When Cu$_{4}$Ga$_{3}$GeY$_{2}$ (space group P$\bar{4}$m2) is calculated with r²SCAN, the unscreened plasma energy of the conduction electrons is 5.57 eV, the minimum unscreened plasma energy over polarizations is 4.86 eV, the lowest plasmon frequency is 14.19 eV, the plasmonic figure of merit −ε′/ε″ at 633 nm is 0.64, the solar absorptance α$_{s}$ (opaque) is 36 % and the luminous transmittance of a 10 nm thick film is 33 %.

We ran r²SCAN on CGaMnMo (space group P6$_{3}$mc) and found that its unscreened plasma energy of the conduction electrons is 2.96 eV, its minimum unscreened plasma energy over polarizations is 2.24 eV, its lowest plasmon frequency is 20.19 eV, its solar absorptance α$_{s}$ (opaque) is 46 %, its luminous transmittance of a 10 nm thick film is 21 % and its width of the energy range where the principal components of Re ε differ in sign is 0.00 eV.

When NiP$_{2}$RuSr (space group I$\bar{4}$m2) is calculated with r²SCAN, the unscreened plasma energy of the conduction electrons is 3.98 eV, the minimum unscreened plasma energy over polarizations is 2.91 eV, the lowest plasmon frequency is 16.52 eV, the solar absorptance α$_{s}$ (opaque) is 50 %, the luminous transmittance of a 10 nm thick film is 38 % and the width of the energy range where the principal components of Re ε differ in sign is 0.00 eV.

We ran r²SCAN on Ni$_{4}$Zn$_{5}$ (space group I4/mmm) and found that its unscreened plasma energy of the conduction electrons is 4.95 eV, its minimum unscreened plasma energy over polarizations is 4.62 eV, its lowest plasmon frequency is 13.33 eV, its plasmonic figure of merit −ε′/ε″ at 633 nm is 0.34, its solar absorptance α$_{s}$ (opaque) is 36 % and its luminous transmittance of a 10 nm thick film is 31 %.

When CoW$_{2}$ (space group I4/mcm) is calculated with r²SCAN, the unscreened plasma energy of the conduction electrons is 3.30 eV, the minimum unscreened plasma energy over polarizations is 3.00 eV, the lowest plasmon frequency is 22.10 eV, the solar absorptance α$_{s}$ (opaque) is 41 %, the luminous transmittance of a 10 nm thick film is 14 % and the width of the energy range where the principal components of Re ε differ in sign is 0.00 eV.

When Ca$_{3}$Cu$_{3}$Ga (space group C2/m) is calculated with r²SCAN, the unscreened plasma energy of the conduction electrons is 3.36 eV, the minimum unscreened plasma energy over polarizations is 2.26 eV, the lowest plasmon frequency is 10.91 eV, the plasmonic figure of merit −ε′/ε″ at 633 nm is 0.78, the solar absorptance α$_{s}$ (opaque) is 32 % and the luminous transmittance of a 10 nm thick film is 38 %.

We ran r²SCAN on PuSe$_{2}$ (space group P4/nmm) and found that its unscreened plasma energy of the conduction electrons is 4.33 eV, its minimum unscreened plasma energy over polarizations is 0.42 eV, its lowest plasmon frequency is 17.85 eV, its plasmonic figure of merit −ε′/ε″ at 633 nm is 0.06 and its solar absorptance α$_{s}$ (opaque) is 52 %.

When Mo$_{3}$NbV$_{8}$ (space group P3m1) is calculated with r²SCAN, the unscreened plasma energy of the conduction electrons is 3.21 eV, the minimum unscreened plasma energy over polarizations is 2.58 eV, the lowest plasmon frequency is 10.26 eV, the solar absorptance α$_{s}$ (opaque) is 38 %, the luminous transmittance of a 10 nm thick film is 11 % and the width of the energy range where the principal components of Re ε differ in sign is 0.00 eV.

When AgCu$_{2}$Mg (space group Pmmn) is calculated with r²SCAN, the unscreened plasma energy of the conduction electrons is 7.83 eV, the minimum unscreened plasma energy over polarizations is 7.38 eV, the lowest plasmon frequency is 8.82 eV, the plasmonic figure of merit −ε′/ε″ at 633 nm is 3.5, the solar absorptance α$_{s}$ (opaque) is 17 % and the luminous transmittance of a 10 nm thick film is 43 %.

When Au$_{2}$Ba$_{6}$Zn (space group Fmmm) is calculated with r2SCAN+rVV10, the unscreened plasma energy of the conduction electrons is 3.22 eV, the minimum unscreened plasma energy over polarizations is 3.05 eV, the lowest plasmon frequency is 7.99 eV, the plasmonic figure of merit −ε′/ε″ at 633 nm is 0.64, the solar absorptance α$_{s}$ (opaque) is 44 % and the luminous transmittance of a 10 nm thick film is 49 %.

When Cu$_{3}$NiSi$_{4}$Zr$_{2}$ (space group P$\bar{4}$m2) is calculated with r²SCAN, the unscreened plasma energy of the conduction electrons is 4.44 eV, the lowest plasmon frequency is 18.25 eV, the solar absorptance α$_{s}$ (opaque) is 45 %, the luminous transmittance of a 10 nm thick film is 22 %, the width of the energy range where the principal components of Re ε differ in sign is 0.00 eV and the ⟨ε$_{2}$^inter⟩ (800–2500 nm) is 24.

When Ag$_{9}$Sn$_{2}$Sr (space group R$\bar{3}$m) is calculated with r²SCAN, the unscreened plasma energy of the conduction electrons is 4.16 eV, the minimum unscreened plasma energy over polarizations is 3.97 eV, the lowest plasmon frequency is 8.78 eV, the plasmonic figure of merit −ε′/ε″ at 633 nm is 1.3, the solar absorptance α$_{s}$ (opaque) is 27 % and the luminous transmittance of a 10 nm thick film is 32 %.

When Ge$_{2}$Pd$_{2}$Sr (space group P4/nmm) is calculated with r²SCAN, the unscreened plasma energy of the conduction electrons is 5.09 eV, the minimum unscreened plasma energy over polarizations is 3.24 eV, the lowest plasmon frequency is 12.69 eV, the plasmonic figure of merit −ε′/ε″ at 633 nm is 1.1, the solar absorptance α$_{s}$ (opaque) is 31 % and the luminous transmittance of a 10 nm thick film is 43 %.

We ran r²SCAN on Ba2Rh2In (space group C2/c) and found that its unscreened plasma energy of the conduction electrons is 2.60 eV, its minimum unscreened plasma energy over polarizations is 2.01 eV, its lowest plasmon frequency is 10.09 eV, its solar absorptance α$_{s}$ (opaque) is 48 %, its luminous transmittance of a 10 nm thick film is 27 % and its width of the energy range where the principal components of Re ε differ in sign is 0.00 eV.

When Al$_{4}$Ge$_{2}$W$_{3}$ (space group C2) is calculated with r²SCAN, the unscreened plasma energy of the conduction electrons is 2.88 eV, the minimum unscreened plasma energy over polarizations is 2.26 eV, the lowest plasmon frequency is 20.29 eV, the solar absorptance α$_{s}$ (opaque) is 54 %, the luminous transmittance of a 10 nm thick film is 27 % and the width of the energy range where the principal components of Re ε differ in sign is 0.00 eV.

We ran r²SCAN on Mg$_{4}$Zn$_{3}$ (space group P6$_{3}$/m) and found that its unscreened plasma energy of the conduction electrons is 5.90 eV, its lowest plasmon frequency is 11.69 eV, its plasmonic figure of merit −ε′/ε″ at 633 nm is 1.4, its solar absorptance α$_{s}$ (opaque) is 17 %, its luminous transmittance of a 10 nm thick film is 13 % and its width of the energy range where the principal components of Re ε differ in sign is 0.00 eV.

We ran r²SCAN on Co$_{2}$MgNb (space group P4/mmm) and found that its unscreened plasma energy of the conduction electrons is 3.34 eV, its minimum unscreened plasma energy over polarizations is 1.94 eV, its lowest plasmon frequency is 14.35 eV, its solar absorptance α$_{s}$ (opaque) is 47 %, its luminous transmittance of a 10 nm thick film is 20 % and its width of the energy range where the principal components of Re ε differ in sign is 0.00 eV.

We ran r²SCAN on Au$_{2}$CuHfSc$_{2}$Zn$_{3}$ (space group Amm2) and found that its unscreened plasma energy of the conduction electrons is 3.85 eV, its minimum unscreened plasma energy over polarizations is 2.43 eV, its lowest plasmon frequency is 12.87 eV, its plasmonic figure of merit −ε′/ε″ at 633 nm is 0.20, its solar absorptance α$_{s}$ (opaque) is 40 % and its luminous transmittance of a 10 nm thick film is 24 %.

We ran r²SCAN on Ca$_{2}$Sn$_{3}$Zn$_{6}$ (space group P$\bar{6}$2m) and found that its unscreened plasma energy of the conduction electrons is 3.18 eV, its minimum unscreened plasma energy over polarizations is 2.53 eV, its lowest plasmon frequency is 12.49 eV, its solar absorptance α$_{s}$ (opaque) is 45 %, its luminous transmittance of a 10 nm thick film is 12 % and its width of the energy range where the principal components of Re ε differ in sign is 0.00 eV.

When ordered Hf$_{0.5}$Zr$_{2.5}$Zn$_{2}$ (space group P4/mmm) is calculated with r²SCAN, the unscreened plasma energy of the conduction electrons is 2.76 eV, the minimum unscreened plasma energy over polarizations is 1.25 eV, the lowest plasmon frequency is 15.85 eV, the solar absorptance α$_{s}$ (opaque) is 44 %, the luminous transmittance of a 10 nm thick film is 20 % and the width of the energy range where the principal components of Re ε differ in sign is 0.00 eV.

When antifluorite PRh$_{2}$ is calculated with r²SCAN, the unscreened plasma energy of the conduction electrons is 6.85 eV, the lowest plasmon frequency is 22.04 eV, the solar absorptance α$_{s}$ (opaque) is 40 %, the luminous transmittance of a 10 nm thick film is 28 % and the ⟨ε$_{2}$^inter⟩ (800–2500 nm) is 13.

We ran r2SCAN+rVV10 on Ba$_{2}$CaSb$_{4}$Sn$_{2}$ (space group C2/m) and found that its unscreened plasma energy of the conduction electrons is 2.72 eV, its minimum unscreened plasma energy over polarizations is 1.46 eV, its lowest plasmon frequency is 11.66 eV, its solar absorptance α$_{s}$ (opaque) is 52 %, its luminous transmittance of a 10 nm thick film is 27 % and its width of the energy range where the principal components of Re ε differ in sign is 0.00 eV.

We ran r²SCAN on Sc4Pd2CuGa (space group R-3m) and found that its unscreened plasma energy of the conduction electrons is 4.45 eV, its minimum unscreened plasma energy over polarizations is 4.34 eV, its lowest plasmon frequency is 12.99 eV, its plasmonic figure of merit −ε′/ε″ at 633 nm is 0.22, its solar absorptance α$_{s}$ (opaque) is 42 % and its luminous transmittance of a 10 nm thick film is 50 %.

When Hg2Tl7 (space group P-3m1) is calculated with r²SCAN, the unscreened plasma energy of the conduction electrons is 5.68 eV, the minimum unscreened plasma energy over polarizations is 5.59 eV, the lowest plasmon frequency is 9.74 eV, the plasmonic figure of merit −ε′/ε″ at 633 nm is 1.3, the solar absorptance α$_{s}$ (opaque) is 21 % and the luminous transmittance of a 10 nm thick film is 27 %.

When NbRhZn$_{2}$ (space group Pmmn) is calculated with r²SCAN, the unscreened plasma energy of the conduction electrons is 3.07 eV, the minimum unscreened plasma energy over polarizations is 2.56 eV, the lowest plasmon frequency is 14.38 eV, the plasmonic figure of merit −ε′/ε″ at 633 nm is 0.04, the solar absorptance α$_{s}$ (opaque) is 42 % and the luminous transmittance of a 10 nm thick film is 22 %.

We ran r²SCAN on Ag$_{2}$Au$_{5}$Zn (space group I4/mmm) and found that its unscreened plasma energy of the conduction electrons is 7.80 eV, its minimum unscreened plasma energy over polarizations is 7.70 eV, its plasmonic figure of merit −ε′/ε″ at 633 nm is 3.8, its solar absorptance α$_{s}$ (opaque) is 19 %, its luminous transmittance of a 10 nm thick film is 54 % and its width of the energy range where the principal components of Re ε differ in sign is 0.00 eV.

When HfPt6Cu (space group P4/mmm) is calculated with r²SCAN, the unscreened plasma energy of the conduction electrons is 5.13 eV, the minimum unscreened plasma energy over polarizations is 4.62 eV, the solar absorptance α$_{s}$ (opaque) is 37 %, the luminous transmittance of a 10 nm thick film is 12 %, the width of the energy range where the principal components of Re ε differ in sign is 0.00 eV and the ⟨ε$_{2}$^inter⟩ (800–2500 nm) is 37.

We ran r2SCAN+rVV10 on Y5PSe5 (space group C2/m) and found that its unscreened plasma energy of the conduction electrons is 3.71 eV, its minimum unscreened plasma energy over polarizations is 3.20 eV, its lowest plasmon frequency is 1.60 eV, its photon-energy span of the clear window above the plasmon is 0.75 eV, its solar absorptance α$_{s}$ (opaque) is 65 % and its luminous transmittance of a 10 nm thick film is 84 %.

When CCo$_{6}$Ge$_{2}$ (space group P4/mmm) is calculated with r²SCAN, the unscreened plasma energy of the conduction electrons is 3.44 eV, the minimum unscreened plasma energy over polarizations is 3.35 eV, the lowest plasmon frequency is 18.35 eV, the solar absorptance α$_{s}$ (opaque) is 45 %, the luminous transmittance of a 10 nm thick film is 21 % and the width of the energy range where the principal components of Re ε differ in sign is 0.00 eV.

We ran r²SCAN on AsCNb$_{2}$ MAX phase (space group P6$_{3}$/mmc) and found that its unscreened plasma energy of the conduction electrons is 5.10 eV, its minimum unscreened plasma energy over polarizations is 4.85 eV, its lowest plasmon frequency is 21.44 eV, its plasmonic figure of merit −ε′/ε″ at 633 nm is 0.07, its solar absorptance α$_{s}$ (opaque) is 43 % and its luminous transmittance of a 10 nm thick film is 24 %.

We ran r²SCAN on PrFeGe3 (space group I4mm) and found that its unscreened plasma energy of the conduction electrons is 3.25 eV, its lowest plasmon frequency is 15.97 eV, its solar absorptance α$_{s}$ (opaque) is 44 %, its luminous transmittance of a 10 nm thick film is 18 %, its width of the energy range where the principal components of Re ε differ in sign is 0.00 eV and its ⟨ε$_{2}$^inter⟩ (800–2500 nm) is 33.

We ran r²SCAN on Ni5Cu2Ga (space group I4/mmm) and found that its unscreened plasma energy of the conduction electrons is 4.48 eV, its plasmonic figure of merit −ε′/ε″ at 633 nm is 0.61, its solar absorptance α$_{s}$ (opaque) is 31 %, its luminous transmittance of a 10 nm thick film is 23 %, its width of the energy range where the principal components of Re ε differ in sign is 0.00 eV and its ⟨ε$_{2}$^inter⟩ (800–2500 nm) is 56.